{"compound": "orthorhombic Co2CuGe2", "space_group": "Pmma, no. 51", "method": "r2SCAN meta-GGA", "density [g/cm³]": 8.62, "E_hull (compound itself excluded from the hull) [meV per atom]": 25, "cohesive energy [eV/atom]": 4.28, "total density of states (TDOS) at EF [per eV per atom]": 0.41}
{"compound": "monoclinic K2SnSbH", "space_group": "P2_1/m, no. 11", "method": "r2SCAN+rVV10", "EFG tensor eigenvalue Vzz for H [×10²¹ V/m²]": 0.65, "asymmetry parameter η of the H EFG tensor": 0.13, "size of the H NMR quadrupolar coupling CQ [MHz]": 0.045, "highest ν_NQR(H) [MHz]": 0.035}
{"compound": "triclinic SnPbGe2Si8", "space_group": "P1, no. 1", "method": "r2SCAN meta-GGA", "longest Ge–X distance (X = first-shell neighbor) [Å]": 2.702}
{"compound": "orthorhombic AgBiZnO4", "space_group": "Imma, no. 74", "method": "r2SCAN meta-GGA", "average second-order on-site IFC of Ag atoms [N/m]": 69, "average second-order on-site IFC of Bi atoms [N/m]": 372, "average second-order on-site IFC of Zn atoms [N/m]": 112, "average second-order on-site IFC of O atoms [N/m]": 145}
{"compound": "LaHo3S6", "space_group": "P21/m", "system": "neutral Ho vacancy, site 2e at 0.45 0.25 0.33, Ho-rich", "method": "r2SCAN meta-GGA", "defect formation enthalpy ΔHf [eV]": 8.79}
{"compound": "β-PrZnPO", "space_group": "R-3m", "method": "r2SCAN meta-GGA", "Fröhlich α (holes)": 0.938, "binding energy of the hole polaron [meV]": 46, "polaron mass for holes [m_e]": 0.57, "averaged LO-phonon energy ELO [meV]": 48}
{"compound": "monoclinic Y6SbS4", "space_group": "C2/m, no. 12", "method": "r2SCAN meta-GGA", "mean specific surface energy of the Wulff polyhedron [J/m^2]": 0.68, "fractional area of the dominant set of symmetry-equivalent faces on the Wulff polyhedron [%]": 67, "flatness of the Wulff construction": 1.014, "degree of elongation of the equilibrium particle shape": 1.02, "sphericity of the equilibrium crystal shape": 0.81, "ΔEf (5 nm particle) [eV/atom]": -1.721}
{"compound": "tetragonal ordered Hg0.4Cd0.6Se0.2S0.8", "space_group": "I-4m2, no. 119", "method": "r2SCAN+rVV10", "formation energy from the elements [eV/atom]": -0.55}